Crystal	Symmetry	Theory	Result
Hf4NbSn3	I4/mcm	r²SCAN	unit cell volume 677.8 Å³; number of atoms in the cell 32
CrAs2F	C2	r²SCAN	unit cell volume 292.5 Å³; number of atoms in the cell 16
MoAl3	I4/mmm	GGA-PBE	unit cell volume (8 atoms) 121.9 Å³
ordered Ba0.8Sr0.2SnO3	P4/mmm	r²SCAN	unit cell volume (25 atoms) 349.0 Å³; volume per atom 13.96 Å³